Computed values

crystal; symmetry; functional; result
ErCo2B2; I4/mmm; DFT (r2SCAN); cell volume (Z = 2) 113.8 Å³
pyrite-type TiO2; Pa-3; DFT-PBE; "cell volume 117.4 Å³; number of formula units Z 4"
CaGeP2O8; C2/m; DFT (r2SCAN); "cell volume 276.5 Å³; number of atoms in the cell 24"
LuBiO4; I41/a; r2SCAN+D3(BJ); "cell volume 301.9 Å³; number of formula units Z 4; volume per atom 12.58 Å³"
CaAgBi2; P4/nmm; hybrid DFT (HSE06); "cell volume (8 atoms) 217.9 Å³; volume per atom 27.23 Å³"
Cu7Au; Fm-3m; r2SCAN+rVV10; "cell volume 389.1 Å³; number of atoms in the cell 32"
Zr2VW2ReO16; P-1; r2SCAN+rVV10; "cell volume (Z = 2) 549.6 Å³; volume per atom 12.49 Å³"
Ta3V3Se4; Amm2; r2SCAN+rVV10; "cell volume (20 atoms) 358.0 Å³; volume per atom 17.90 Å³"
La3Cu4Sb4O2; I4/mmm; DFT (r2SCAN); cell volume (Z = 2) 543.4 Å³
Cu4Mg8Al3SiSe16; P-42m; r2SCANh; "cell volume 1537 Å³; number of atoms in the cell 64"
PbTe3; P4/mmm; SCAN; "cell volume 131.6 Å³; number of formula units Z 1; volume per atom 32.90 Å³"
SnGe4C7; P3m1; DFT-PBEsol; cell volume (12 atoms) 135.8 Å³
NbW2Mo3; Amm2; BEEF-vdW; cell volume (Z = 2) 195.8 Å³
Ta5W; P4/mmm; hybrid DFT (HSE06); cell volume (6 atoms) 106.1 Å³
Nb6AlBi; Pm-3; DFT-PBEsol; "cell volume 143.1 Å³; number of atoms in the cell 8"
La3AuI3; P21/m; DFT-PBE; "cell volume 535.5 Å³; number of formula units Z 2; volume per atom 38.25 Å³"